compound, space group, method, result
Na2ZnGeO4, Pc, DFT-HSE06, unit cell volume (16 atoms) 214.2 Å³
WCl4, C2/m, vdW-DF2, unit cell volume 504.2 Å³; number of atoms in the cell 20
Ti3NbC2N2, P4/mmm, DFT-r2SCAN, volume of the unit cell 81.04 Å³; number of formula units Z 1
HgAl4O7, C2/c, DFT-r2SCAN, cell volume V (Z = 4) 597.1 Å³; volume per atom 12.44 Å³
TiSiO4, Cmmm, rigid-ion Morse (force field), cell volume V 112.4 Å³; number of formula units Z 2; volume per atom 9.369 Å³
hafnium platinum silicide Hf2PtSi2, Immm, DFT-r2SCAN, unit cell volume 164.4 Å³; number of formula units Z 2; volume per atom 16.44 Å³
GeH4, Cmcm, r2SCAN+rVV10, cell volume 168.7 Å³; number of formula units Z 4
NaAlSi, P4/nmm, DFT-PBEsol, unit cell volume (6 atoms) 122.9 Å³